[r2SCAN+rVV10 shifted to the HSE06 gap] NH₄H₂PO₂ (Cmme): n(0) = 1.61, ε∞ = 2.60, n(589 nm) = 1.63, birefringence Δn at long wavelengths = 0.021, Δn(589 nm) = 0.020, Abbe coefficient = 60
[r2SCAN shifted to the HSE06 gap] Au₃NaCs₂F₁₂ (R-3): n(0) = 1.59, ε∞ = 2.54, n(589 nm) = 1.61, birefringence Δn at long wavelengths = 0.085, Δn(589 nm) = 0.091, Abbe coefficient = 47
[r2SCAN+U shifted to the HSE06 gap] VMgF₆ (C2): n(0) = 1.58, ε∞ = 2.49, n(589 nm) = 1.60, birefringence Δn at long wavelengths = 0.037, Δn(589 nm) = 0.039, Abbe coefficient = 38
[r2SCAN+rVV10 shifted to the HSE06 gap] TiSr₂K₄P₄ (Cc): n(0) = 2.44, ε∞ = 5.96, n(589 nm) = 2.89, birefringence Δn at long wavelengths = 0.041, Δn(589 nm) = 0.046, photon energy at which the direct absorption coefficient reaches 1 μm⁻¹ = 2.28 eV
[r2SCAN+rVV10 shifted to the HSE06 gap] C₁₁H₁₀ClNO₃ (P2₁): n(0) = 1.83, ε∞ = 3.35, n(589 nm) = 1.92, birefringence Δn at long wavelengths = 0.507, Δn(589 nm) = 0.656, photon energy at which the direct absorption coefficient reaches 1 μm⁻¹ = 3.68 eV
[r2SCAN+rVV10 shifted to the HSE06 gap] SmTlP₂Se₆ (P2₁): n(0) = 2.77, ε∞ = 7.65, n(589 nm) = 3.07, birefringence Δn at long wavelengths = 0.100, Δn(589 nm) = 0.102, photon energy at which the direct absorption coefficient reaches 1 μm⁻¹ = 2.40 eV
[r2SCAN+rVV10 shifted to the HSE06 gap] YTbGeBr₂ (P3m1): n(0) = 3.36, ε∞ = 11.3, n(589 nm) = 2.40, birefringence Δn at long wavelengths = 0.972, Δn(589 nm) = 0.936, photon energy at which the direct absorption coefficient reaches 1 μm⁻¹ = 0.91 eV
[r2SCAN+U shifted to the HSE06 gap] PdCoBi₂O₆ (P2₁/c): n(0) = 2.91, ε∞ = 8.49, n(589 nm) = 3.55, birefringence Δn at long wavelengths = 0.081, Δn(589 nm) = 0.159, photon energy at which the direct absorption coefficient reaches 1 μm⁻¹ = 1.97 eV
[r2SCAN shifted to the HSE06 gap] Cs3K3HgF8 (R-3m): n(0) = 1.47, ε∞ = 2.17, n(589 nm) = 1.48, birefringence Δn at long wavelengths = 0.005, Δn(589 nm) = 0.005, Abbe coefficient = 63
[r2SCAN shifted to the HSE06 gap] CoCu₄Ge₂S₇ (C2): n(0) = 2.97, ε∞ = 8.81, n(589 nm) = 4.23, birefringence Δn at long wavelengths = 0.086, Δn(589 nm) = 0.319, photon energy at which the direct absorption coefficient reaches 1 μm⁻¹ = 1.76 eV
[r2SCAN shifted to the HSE06 gap] RuSiP₃O₁₁ (R-3c): n(0) = 1.68, ε∞ = 2.84, n(589 nm) = 1.72, birefringence Δn at long wavelengths = 0.015, Δn(589 nm) = 0.032, photon energy at which the direct absorption coefficient reaches 1 μm⁻¹ = 2.54 eV
[r2SCAN+rVV10 shifted to the HSE06 gap] C₂₀H₂₀F₄N₈O₁₀ (P-1): n(0) = 1.71, ε∞ = 2.92, n(589 nm) = 1.75, birefringence Δn at long wavelengths = 0.369, Δn(589 nm) = 0.411, Abbe coefficient = 24
[r2SCAN shifted to the HSE06 gap] Ag₂SiAs₂ (I-42d): n(0) = 3.66, ε∞ = 13.4, n(589 nm) = 4.63, birefringence Δn at long wavelengths = 0.050, Δn(589 nm) = 0.102, photon energy at which the direct absorption coefficient reaches 1 μm⁻¹ = 1.16 eV
[r2SCAN shifted to the HSE06 gap] CsKCeF6 (P-31c): n(0) = 1.42, ε∞ = 2.01, n(589 nm) = 1.43, birefringence Δn at long wavelengths = 0.021, Δn(589 nm) = 0.023, Abbe coefficient = 51
[r2SCAN+rVV10 shifted to the HSE06 gap] BiAsO3 (P21/m): n(0) = 2.19, ε∞ = 4.79, n(589 nm) = 2.28, birefringence Δn at long wavelengths = 0.108, Δn(589 nm) = 0.131, Abbe coefficient = 18
[r2SCAN+rVV10 shifted to the HSE06 gap] InBi₃Te₆ (Cmc2₁): n(0) = 4.55, ε∞ = 20.7, n(589 nm) = 5.18, birefringence Δn at long wavelengths = 0.430, Δn(589 nm) = 0.448, photon energy at which the direct absorption coefficient reaches 1 μm⁻¹ = 0.94 eV
[r2SCAN shifted to the HSE06 gap] BaPoTeO6 (P312): n(0) = 1.98, ε∞ = 3.93, n(589 nm) = 2.04, birefringence Δn at long wavelengths = 0.132, Δn(589 nm) = 0.143, Abbe coefficient = 24
[r2SCAN shifted to the HSE06 gap] Zr3SnO4F6 (Fm-3m): n(0) = 2.01, ε∞ = 4.06, n(589 nm) = 2.06, Abbe coefficient = 29, photon energy at which the direct absorption coefficient reaches 1 μm⁻¹ = 4.14 eV, calculated energy difference ΔE (absorption onset minus band gap) = 0.83 eV
[r2SCAN shifted to the HSE06 gap] K3PO3S (P21/m): n(0) = 1.67, ε∞ = 2.78, n(589 nm) = 1.69, birefringence Δn at long wavelengths = 0.080, Δn(589 nm) = 0.089, Abbe coefficient = 41
[r2SCAN shifted to the HSE06 gap] SrSnO3 (Cmcm): n(0) = 1.92, ε∞ = 3.70, n(589 nm) = 1.96, birefringence Δn at long wavelengths = 0.054, Δn(589 nm) = 0.056, Abbe coefficient = 37
[r2SCAN shifted to the HSE06 gap] GaZnCsF₆ (Imma): n(0) = 1.47, ε∞ = 2.16, n(589 nm) = 1.48, birefringence Δn at long wavelengths = 0.004, Δn(589 nm) = 0.004, Abbe coefficient = 95
[r2SCAN+rVV10 shifted to the HSE06 gap] PbTl₃Cs₃Cl₈ (R-3m): n(0) = 1.78, ε∞ = 3.17, n(589 nm) = 1.82, birefringence Δn at long wavelengths = 0.010, Δn(589 nm) = 0.012, Abbe coefficient = 26
[r2SCAN+U shifted to the HSE06 gap] Mn₄MgO₈ (R-3m): n(0) = 2.31, ε∞ = 5.33, n(589 nm) = 2.56, birefringence Δn at long wavelengths = 0.383, Δn(589 nm) = 0.637, photon energy at which the direct absorption coefficient reaches 1 μm⁻¹ = 2.16 eV
[r2SCAN+rVV10 shifted to the HSE06 gap] C₄₀H₁₆Br₂N₈O₂ (C2): n(0) = 1.94, ε∞ = 3.76, n(589 nm) = 1.97, birefringence Δn at long wavelengths = 0.407, Δn(589 nm) = 0.770, photon energy at which the direct absorption coefficient reaches 1 μm⁻¹ = 1.69 eV
[r2SCAN shifted to the HSE06 gap] Cu2ZnO4 (P-1): n(0) = 2.86, ε∞ = 8.20, n(589 nm) = 3.59, birefringence Δn at long wavelengths = 0.626, Δn(589 nm) = 0.747, photon energy at which the direct absorption coefficient reaches 1 μm⁻¹ = 2.02 eV
[r2SCAN shifted to the HSE06 gap] SnZn₂Rb₄Ge (Amm2): n(0) = 3.00, ε∞ = 9.03, n(589 nm) = 4.23, birefringence Δn at long wavelengths = 0.593, Δn(589 nm) = 1.477, photon energy at which the direct absorption coefficient reaches 1 μm⁻¹ = 1.09 eV
[r2SCAN shifted to the HSE06 gap] ErBaLiS₃ (Cmcm): n(0) = 2.25, ε∞ = 5.06, n(589 nm) = 2.35, birefringence Δn at long wavelengths = 0.052, Δn(589 nm) = 0.066, Abbe coefficient = 16
[r2SCAN+U shifted to the HSE06 gap] KNa2CoO4 (I-42m): n(0) = 1.97, ε∞ = 3.89, n(589 nm) = 2.23, birefringence Δn at long wavelengths = 0.233, Δn(589 nm) = 0.385, photon energy at which the direct absorption coefficient reaches 1 μm⁻¹ = 2.36 eV
[r2SCAN shifted to the HSE06 gap] KGe₃TaO₉ (P-6c2): n(0) = 1.71, ε∞ = 2.91, n(589 nm) = 1.73, birefringence Δn at long wavelengths = 0.030, Δn(589 nm) = 0.034, Abbe coefficient = 42
[r2SCAN shifted to the HSE06 gap] Tl2PbSnF6 (P1): n(0) = 1.87, ε∞ = 3.50, n(589 nm) = 1.93, birefringence Δn at long wavelengths = 0.054, Δn(589 nm) = 0.064, Abbe coefficient = 21
[r2SCAN shifted to the HSE06 gap] Na3PdIn2O6 (C2/m): n(0) = 2.06, ε∞ = 4.23, n(589 nm) = 2.20, birefringence Δn at long wavelengths = 0.184, Δn(589 nm) = 0.257, photon energy at which the direct absorption coefficient reaches 1 μm⁻¹ = 2.16 eV
[r2SCAN shifted to the HSE06 gap+SOC] Lu₂PoO₂ (I4/mmm): n(0) = 2.83, ε∞ = 8.03, n(589 nm) = 3.11, birefringence Δn at long wavelengths = 0.462, Δn(589 nm) = 0.635, photon energy at which the direct absorption coefficient reaches 1 μm⁻¹ = 1.47 eV